Simulation summary

r2SCAN+rVV10 predicts that TiBa$_3$S$_5$ [I4/mcm] has a volume of the conventional unit cell (36 atoms) of 983.5 Å³.

r2SCAN predicts that SnAlV$_4$C$_2$ [P$\bar{6}$m2] has a volume of the conventional unit cell (8 atoms) of 100.6 Å³ and a volume per atom of 12.58 Å³.

HSE06+D3 gives BiSrO$_2$Br [Pnma] a volume of the conventional unit cell (20 atoms) of 401.2 Å³.

r2SCAN gives Sn$_2$Ni$_2$Sm [P4/nmm] a volume of the conventional unit cell of 194.6 Å³ and a number of formula units Z of 2.

GAM predicts that PtGeTe [P2$_1$3] has a volume of the conventional unit cell of 268.6 Å³, a number of formula units Z of 4 and a volume per atom of 22.38 Å³.

r2SCAN+rVV10 gives Ba3Pb5S8 [R3m] a volume of the conventional unit cell (hexagonal axes) of 1385 Å³ and a number of formula units Z of 3.

r2SCAN gives GaNi$_{14}$As [P4/mmm] a volume of the conventional unit cell of 173.6 Å³ and a number of atoms in the cell of 16.

PBE+D3(BJ) gives TiCl3 [P-31m] a volume of the conventional unit cell (Z = 2) of 179.1 Å³.

PBEsol predicts that Al$_4$Ga$_3$Ca [P4/mmm] has a volume of the conventional unit cell (Z = 1) of 154.6 Å³.

PET-OMat-S (machine-learned potential) gives chromium ditelluride [Pnnm] (remark: not the ground state) a volume of the conventional unit cell of 148.3 Å³ and a number of formula units Z of 2.

r2SCAN predicts that InZr$_3$N$_2$ [P6$_3$/mmc] has a volume of the conventional unit cell (12 atoms) of 187.4 Å³.

EAM (force field) gives Ta3Au [P4/mmm] (remark: doubtful: it relaxed to a cell whose proportions differ from the given one's by over 8%) a volume of the conventional unit cell (4 atoms) of 73.56 Å³.

r2SCAN predicts that Sn$_2$SrN$_2$ [P$\bar{3}$m1] has a volume of the conventional unit cell (5 atoms) of 98.35 Å³ and a volume per atom of 19.67 Å³.

PET-OMAD-S (machine-learned potential) predicts that GaTl$_3$Li$_4$Se$_8$ [R3m] has a volume of the conventional unit cell (hexagonal axes, 48 atoms) of 1225 Å³.

r2SCAN+rVV10 gives zinc orthovanadate [Cmce] a volume of the conventional unit cell of 569.1 Å³ and a number of atoms in the cell of 52.

HSE06 gives Ga2BSb3 [Imm2] a volume of the conventional unit cell (Z = 2) of 297.4 Å³.

r2SCAN gives RhZr$_2$Hf [P4/mmm] a volume of the conventional unit cell (Z = 1) of 80.07 Å³ and a volume per atom of 20.02 Å³.

PET-MAD-S 1.6 (machine-learned potential) gives V$_2$TiSi$_6$ [C222] a volume of the conventional unit cell (18 atoms) of 230.9 Å³ and a volume per atom of 12.83 Å³.

r2SCAN predicts that plutonium beryllide [Fm$\bar{3}$c] has a volume of the conventional unit cell of 1072 Å³ and a number of atoms in the cell of 112.

r2SCAN gives B-vanadia a volume of the conventional unit cell of 285.6 Å³ and a number of formula units Z of 4.

r2SCAN predicts that MnAg$_2$BaO$_6$ [P1] has a volume of the conventional unit cell (Z = 8) of 1187 Å³ and a volume per atom of 14.84 Å³.

SevenNet-l3i5+D3(BJ) (machine-learned potential) predicts that C$_6$H$_{16}$ClIN$_2$Zn [C2/c] has a volume of the conventional unit cell (216 atoms) of 2191 Å³.

r2SCAN+D4 predicts that IrLi$_3$As$_6$ [R$\bar{3}$c] has a volume of the conventional unit cell (hexagonal axes, 60 atoms) of 1169 Å³ and a volume per atom of 19.48 Å³.

r2SCAN predicts that Ag$_4$Pd$_4$Mg [I4/mmm] has a volume of the conventional unit cell (Z = 2) of 289.1 Å³.

r2SCAN+rVV10 gives Ag3Sb4Te8 [C2/m] a volume of the conventional unit cell of 872.4 Å³ and a number of formula units Z of 2.

r2SCAN gives lead tellurite [R3m] a volume of the conventional unit cell (hexagonal axes) of 297.4 Å³ and a number of formula units Z of 3.

PBE predicts that ordered CdS$_{0.5}$Se$_{0.375}$Te$_{0.125}$ [Pm] has a volume of the conventional unit cell of 456.8 Å³ and a number of atoms in the cell of 16.

r2SCAN+U predicts that VMnK$_2$Cl$_6$ [P2$_1$/c] has a volume of the conventional unit cell (Z = 2) of 488.0 Å³.

PBEsol predicts that Hf$_2$TeSe [Pmc2$_1$] has a volume of the conventional unit cell of 170.6 Å³, a number of formula units Z of 2 and a volume per atom of 21.33 Å³.

r2SCAN predicts that Ga$_3$Zn$_2$Ca$_3$ [Cmcm] has a volume of the conventional unit cell (Z = 4) of 705.9 Å³ and a volume per atom of 22.06 Å³.

r2SCAN+rVV10 predicts that BaPtBi [P-6m2] has a volume of the conventional unit cell (Z = 1) of 92.16 Å³ and a volume per atom of 30.72 Å³.

MACE-MPA-0 (machine-learned potential) predicts that Sc$_2$Ge$_2$Se$_7$ [C2/m] has a volume of the conventional unit cell (22 atoms) of 625.1 Å³.